Computed values

manganese orthotellurate in R-3, No. 148 by r2SCAN+U → elastic constant C15 16.0 GPa
C12H15ClO3 in P-1 by r2SCAN+rVV10 → elastic constant C44 6.5 GPa, elastic constant C55 18.3 GPa, elastic constant C66 6.3 GPa, elastic constant C14 0.9 GPa, elastic constant C15 8.7 GPa, elastic constant C16 0.5 GPa
Ba2PN3 in P-1, No. 2 by DFT-r2SCAN → elastic constant C11 119 GPa, elastic constant C12 40.0 GPa, elastic constant C13 49.6 GPa, elastic constant C22 164 GPa, elastic constant C23 59.0 GPa, elastic constant C33 160 GPa
Er2RhSi3 in P63/mmc by DFT-r2SCAN → elastic constant C11 280 GPa, elastic constant C12 95.5 GPa, elastic constant C13 50.7 GPa, elastic constant C33 160 GPa, elastic constant C44 67.9 GPa
SrAg4Si2 in Cmmm, No. 65 by DFT-r2SCAN → elastic constant C44 51.2 GPa, elastic constant C55 27.7 GPa, elastic constant C66 45.8 GPa
La3Ru in Pnma, No. 62 by DFT-r2SCAN → elastic constant C44 10.5 GPa, elastic constant C55 13.7 GPa, elastic constant C66 12.0 GPa
SrGeRuO5 in C2/c, No. 15 by DFT-r2SCAN → elastic constant C44 18.1 GPa, elastic constant C55 86.5 GPa, elastic constant C66 29.4 GPa, elastic constant C15 42.0 GPa, elastic constant C25 9.7 GPa, elastic constant C35 -42.8 GPa
Sc3CoIn2 in P4/mmm by DFT-r2SCAN → elastic constant C11 124 GPa, elastic constant C12 52.8 GPa, elastic constant C13 66.7 GPa, elastic constant C33 104 GPa, elastic constant C44 68.8 GPa, elastic constant C66 59.9 GPa
LaYAuSi3 in Fmmm, No. 69 by DFT-r2SCAN → elastic constant C11 226 GPa, elastic constant C12 52.5 GPa, elastic constant C13 75.9 GPa, elastic constant C22 142 GPa, elastic constant C23 53.6 GPa, elastic constant C33 223 GPa
C3H9Br3P2 in P2_1/c, No. 14 by r2SCAN+rVV10 → elastic constant C46 -1.1 GPa
HfZr2C3 in C2/m, No. 12 by DFT-r2SCAN → elastic constant C44 184 GPa, elastic constant C55 183 GPa, elastic constant C66 177 GPa, elastic constant C15 -7.8 GPa, elastic constant C25 8.2 GPa, elastic constant C35 0.6 GPa
BiIn3S6 in P21/m by r2SCAN+rVV10 → elastic constant C11 95.9 GPa, elastic constant C12 30.6 GPa, elastic constant C13 29.0 GPa, elastic constant C22 111 GPa, elastic constant C23 24.0 GPa, elastic constant C33 49.8 GPa